Simulation summary

Within r2SCAN+rVV10, K2TaSBr5 (I4mm) is found to have a unit-cell volume (18 atoms) of 541.0 Å³.
Mo2OF8 (C2/m) was studied in r2SCAN+rVV10, where its unit-cell volume (22 atoms) equals 325.5 Å³.
Within WC, CdZn3O4 (P1) is found to have a cell volume of 102.5 Å³, a number of formula units Z of 1 and a volume per atom of 12.81 Å³.
SrLaNaSSe2 (Cmcm) was studied in r2SCAN meta-GGA, where its unit-cell volume equals 662.9 Å³ and its number of atoms in the cell equals 24.
Within r2SCAN meta-GGA, NaPS3 (P21) is found to have a cell volume V (Z = 2) of 239.8 Å³ and a volume per atom of 23.98 Å³.
Within HSE06 hybrid DFT, RhPb (P6/mmm) is found to have a cell volume (6 atoms) of 124.0 Å³.
Within r2SCAN meta-GGA, Hf3Au3Zn3Al2Ga (P-1) is found to have a unit cell volume (24 atoms) of 406.2 Å³ and a volume per atom of 16.92 Å³.
Mn2Co3Al (P-3m1) was studied in DFT (PBEsol), where its volume of the unit cell equals 133.2 Å³ and its number of atoms in the cell equals 12.
NaAgRh2O4 (P2/m) was studied in r2SCAN meta-GGA, where its unit cell volume (8 atoms) equals 90.96 Å³.
Within r2SCAN meta-GGA, Ir4Pt4CuNi5 (P-1) is found to have a unit-cell volume of 185.7 Å³ and a number of atoms in the cell of 14.
Within MS1, ScIrGa5 (P4/mmm) is found to have a unit-cell volume (7 atoms) of 118.7 Å³.
MgScNO (P4/mmm) was studied in PET-OMAD-S (machine-learned potential), where its unit-cell volume equals 41.88 Å³, its number of formula units Z equals 1 and its volume per atom equals 10.47 Å³.